Computed values

With r²SCAN+rVV10 with HSE06 band edges, we obtain for the cadmium bromide/arsenene vdW heterojunction a band offset CBM(CdBr2) − CBM(arsenene) of 0.0282 eV.
With r²SCAN+rVV10 with HSE06 band edges, we obtain for the gallium selenide/MoSSe vdW heterojunction a band offset CBM(GaSe) − CBM(MoSSe) of 0.290 eV.
With r²SCAN+rVV10 with HSE06 band edges, we obtain for the molybdenum ditelluride/PtSTe vdW heterojunction a band offset CBM(MoTe2) − CBM(PtSTe) of 0.0387 eV.
With r²SCAN+rVV10 with HSE06 band edges, we obtain for the MoxW1−xS2 (x = 0.5)/molybdenum disulfide vdW heterojunction a band offset CBM(Mo0.5W0.5S2) − CBM(MoS2) of 0.162 eV.